orthorhombic ordered Hf0.75Ti0.25C (space group Cmmm, No. 65) | r²SCAN | elastic constant (C11) 499 GPa | elastic constant (C12) 113 GPa | elastic constant (C13) 124 GPa | elastic constant (C22) 514 GPa | elastic constant (C23) 113 GPa | elastic constant (C33) 500 GPa
monoclinic LaCrO4 (space group P2_1/c, No. 14) | HSE | electronic permittivity 4.24 | refractive index 2.06 | birefringence 0.136 | reflectance below the gap 0.120 | electronic polarisability 10.2 Å³ per formula unit
rhombohedral Sr24Ca7NiO32 (space group R3m, No. 160) | PBE0 | density 4.67 g/cm³ | energy above competing phases 47 meV/atom
tetragonal RhPdZnSn (space group I-4m2, No. 119) | r²SCAN | mean Bader charge (Rh) -0.65 e | mean Bader charge (Pd) -0.52 e | mean Bader charge (Zn) 0.48 e | mean Bader charge (Sn) 0.69 e
triclinic Sr2ZrVO6 (space group P-1, No. 2) | r2SCAN+U | field gradient Vzz (Sr) -3.21 ×10²¹ V/m² | field gradient's asymmetry (Sr) 0.56 | quadrupole coupling size (Sr) 23.7 MHz | highest NQR line (Sr) 3.84 MHz | field gradient Vzz (Zr) 3.96 ×10²¹ V/m² | field gradient's asymmetry (Zr) 0.25
rhombohedral CsTl2UCl6 (space group R3, No. 146) | r2SCAN+U | energy above hull 43 meV/atom | density 4.31 g/cm³
Sc3Pd2Zn, thin film exposing the (110) face, around 9 Å in thickness | HSE | work function 3.56 eV
trigonal La3Ga5SnO14 (space group P321, No. 150), Cr incorporated on the Sn sublattice (Cr(Sn)), Δμ at the growth limit of lowest defect ΔHf | r2SCAN with HSE06 band edges (remark: By its imaginary polar vibration the perfect crystal would distort at 0 K, and these numbers are for the undistorted form) | formation energy with Fermi level at valence band top (charge +2) -2.80 eV | formation energy with Fermi level at valence band top (charge +1) -1.47 eV | formation energy with Fermi level at valence band top (charge 0) 0.30 eV | formation energy with Fermi level at valence band top (charge -1) 2.95 eV